## SrLaIr4 in F-43m
PET-OMat-S (machine-learned potential) results
unit cell volume: 465.2 Å³
number of atoms in the cell: 24